DFT results

At the r2SCANh level, Cl4 Cs2 F1 Nb1 O1 [I4mm, no. 107] shows a conventional cell volume of 522.4 Å³ and a number of formula units Z of 2.

According to BLYP+D3, F2 H4 K3 Rb3 [C2, no. 5] has a cell volume V of 569.9 Å³, a number of formula units Z of 2 and a volume per atom of 23.75 Å³.

According to r2SCAN+D4, YCF2 [R-3m] has a volume of the conventional unit cell (hexagonal axes, Z = 6) of 308.2 Å³.

At the MEAM (force field) level, Co2 Fe3 Mn6 Ni1 [Cm, no. 8] shows a cell volume V (48 atoms) of 566.3 Å³.

According to rigid-ion Morse (force field), dicalcium germanate (Ca2GeO4) [Ama2, no. 40] has a unit-cell volume of 381.3 Å³ and a number of formula units Z of 4.

At the r2SCAN+rVV10 level, As1 Ca2 I1 [R-3m, no. 166] shows a cell volume V (hexagonal axes) of 365.0 Å³, a number of formula units Z of 3 and a volume per atom of 30.42 Å³.

According to HSE, Ru1 Y1 Zn4 [F-43m, no. 216] has a unit cell volume (24 atoms) of 376.4 Å³.

At the r²SCAN level, Ba2GdInTe5 [Cmc21] shows a unit cell volume of 1346 Å³ and a number of formula units Z of 4.

According to r²SCAN, As1 C1 La2 [I-42d, no. 122] has a unit-cell volume (32 atoms) of 745.6 Å³.

At the GGA-PBE level, Sn3ZrV2C5 [P63/mmc] shows a unit cell volume of 362.8 Å³ and a number of formula units Z of 2.

According to r2SCAN+rVV10, C30H22N2 [P-1, no. 2] has a volume of the conventional unit cell of 494.1 Å³ and a number of atoms in the cell of 54.

At the GGA-PBEsol level, Ge3 Hf2 Ti2 [C2/m, no. 12] shows a cell volume (Z = 2) of 243.4 Å³.

At the GGA-PBEsol level, Pb1 S5 Se1 Sn5 [P1, no. 1] shows a unit-cell volume (Z = 1) of 293.2 Å³.

At the GGA-PBE level, Ga2AlSb3 [Cm] shows a cell volume (24 atoms) of 718.9 Å³.

At the PET-OMAD-S (machine-learned potential) level, cubic tungstia shows a unit cell volume of 55.13 Å³ and a number of formula units Z of 1.

At the N12 level, lithium metathiogermanate (Li2GeS3) [Imm2, no. 44] shows a conventional cell volume (12 atoms) of 235.7 Å³ and a volume per atom of 19.64 Å³.